| crystal | symmetry | method | remark | result |
|---|---|---|---|---|
| Ti3Mn8Al | #156 | GGA-PBEsol | - | unit cell volume 144.3 Å³; number of atoms in the cell 12; volume per atom 12.03 Å³ |
| Ti2Sn | #139 | GGA-PBEsol | - | unit-cell volume 106.5 Å³; number of atoms in the cell 6; volume per atom 17.75 Å³ |
| Ga5PAs4 | #160 | GGA-PBEsol | - | cell volume (hexagonal axes) 664.5 Å³; number of formula units Z 3 |
| HfGeO4 | I41/amd | revTPSS | - | cell volume V 278.9 Å³; number of formula units Z 4 |
| Ba2AlNbO6 | Fm-3m | r²SCAN+rVV10 | - | volume of the conventional unit cell (40 atoms) 503.2 Å³ |
| Sr5CaCd4 | P4/mmm | SevenNet-0 (machine-learned potential) | - | unit cell volume (10 atoms) 368.8 Å³; volume per atom 36.88 Å³ |
| Nb2MoReSe8 | #156 | GFN1-xTB (tight binding) | doubtful: it relaxed to a cell whose proportions differ from the given one's by over 8% | unit cell volume (12 atoms) 222.1 Å³ |
| Al3Sn | C2/m | GGA-PBEsol | - | volume of the unit cell (8 atoms) 154.5 Å³; volume per atom 19.31 Å³ |
| KMnAs | P4/nmm | r²SCAN | - | unit cell volume 148.4 Å³; number of atoms in the cell 6 |
| TaNb2N | C2/m | r²SCAN+rVV10 | - | cell volume V (Z = 2) 118.1 Å³; volume per atom 14.77 Å³ |
| FeHgSn2 | P1 | r²SCAN | - | unit cell volume (Z = 20) 2190 Å³ |
| Ba2OTe | #129 | GGA-PBEsol | - | conventional cell volume (Z = 2) 247.6 Å³ |
| SrZnO2 | #62 | r²SCAN+rVV10 | - | unit cell volume (Z = 4) 217.4 Å³ |
| ScAgNiGa | #216 | PET-OMat-S (machine-learned potential) | - | volume of the conventional unit cell 254.6 Å³; number of atoms in the cell 16 |
| Mg4Rh4Ir3P6 | Pm-3n | GGA-PBEsol | - | cell volume 481.8 Å³; number of atoms in the cell 34; volume per atom 14.17 Å³ |
| W7Mo5 | #12 | r²SCAN | - | cell volume V 379.0 Å³; number of atoms in the cell 24; volume per atom 15.79 Å³ |
| SnSO4 | #62 | r²SCAN+rVV10 | - | volume of the conventional unit cell 331.4 Å³; number of formula units Z 4 |
| Al3BNP3 | Cm | HSE | - | cell volume (Z = 2) 248.4 Å³ |
| LiBa3Tc2O9 | #164 | r²SCAN | - | unit cell volume (15 atoms) 198.0 Å³ |
| Hf4PdAl | #97 | r²SCAN | - | unit cell volume 237.5 Å³; number of formula units Z 2 |
| Co7AgCuSn3 | #44 | MACE-MPA-0 (machine-learned potential) | - | cell volume V (24 atoms) 331.0 Å³ |
| SiC | #187 | GGA-PBE | - | cell volume (4 atoms) 44.53 Å³; volume per atom 11.13 Å³ |
| Ti4RuRh | #123 | r²SCAN | - | unit cell volume (Z = 1) 91.44 Å³ |
| CuMg4As3 | P-6m2 | GGA-PBEsol | - | cell volume 167.9 Å³; number of formula units Z 1; volume per atom 20.98 Å³ |